Calculated properties

Q: What does r2SCAN give for a neutral V-on-Ta antisite (site 3 of 5) in Ta5VC3 in P3m1 (36-atom cell)?
A: The density of states within about 0.4 eV of the Fermi level is 0.324 states/eV per atom.

Q: What does r2SCAN+rVV10 with HSE06 band edges give for Pa_Sn in K3PaSn2S6 in C2/m (remark: further charges may be stable)?
A: The transition level above valence band (+3/+2) is 0.46 eV, the transition level below conduction band (+3/+2) is 1.60 eV, the transition level above valence band (+2/0) is 1.13 eV and the transition level below conduction band (+2/0) is 0.93 eV.